Calculations on hexagonal K3LiTe in P-6m2, #187 with DFT-r2SCAN yield a ρph(300 K) along the best-conducting direction (r2SCAN) of 11.30 uOhm cm, a resistivity ratio of the least conductive to the most conductive direction at the r2SCAN level of 26.13, an electrical resistivity due to phonon scattering at 77 K, calculated with Ziman's formula and the r2SCAN functional of 3.74 uOhm cm, a temperature coefficient of the phonon-limited resistivity at room temperature in r2SCAN of 0.341 % per K, a Drude momentum relaxation time at room temperature calculated with r²SCAN of 43.4 fs and an intraband plasma energy at the r2SCAN level of 2.60 eV.